GFN1-xTB (tight binding) run on In3P2As [Cc] finished: cell volume (24 atoms) = 648.5 Å³
vdW-DF-cx run on nickel antimonide (Ni3Sb) [I4/mmm] finished: cell volume = 100.6 Å³, number of atoms in the cell = 8, volume per atom = 12.58 Å³
r2SCAN run on CaSiO2 [P2_1] finished: cell volume = 1178 Å³, number of formula units Z = 20
r2SCAN run on Ta2K2SeS3 [P3m1] finished: cell volume = 164.4 Å³, number of atoms in the cell = 8, volume per atom = 20.55 Å³